Simulation summary

Ag2Au4Sn3 [C2/m] | r2SCAN meta-GGA | avg. Bader charge (Ag): 0.16 e | avg. Bader charge (Au): -0.58 e | avg. Bader charge (Sn): 0.67 e
Sr$_5$SnTe$_6$ [C2/m, No. 12] | r2SCAN+rVV10 | avg. Bader charge (Sr): 1.48 e | avg. Bader charge (Sn): 0.80 e | avg. Bader charge (Te): -1.36 e